## monoclinic In4(P2S6)3 [P2_1/c], on the r2SCAN+rVV10 structure
GLLB-SC results
computed bandgap: 2.91 eV